DFT results

| formula | symmetry | functional | result |
|---|---|---|---|
| MnRh2Ge | No. 123 | r2SCAN meta-GGA | unscreened free-carrier plasma energy ħω_p 3.33 eV; lowest of the three principal unscreened plasma energies 2.62 eV; lowest plasmon frequency 15.49 eV; solar absorptance of an opaque sample 47 %; daylight transmission at 10 nm thickness 28 %; width of the hyperbolic region 0.00 eV |
| ZnNi4N | No. 15 | r2SCAN meta-GGA | unscreened free-carrier plasma energy ħω_p 2.97 eV; lowest of the three principal unscreened plasma energies 2.50 eV; plasmonic FOM (−Re ε/Im ε) at 633 nm 0.09; solar absorptance of an opaque sample 44 %; daylight transmission at 10 nm thickness 26 %; width of the hyperbolic region 0.00 eV |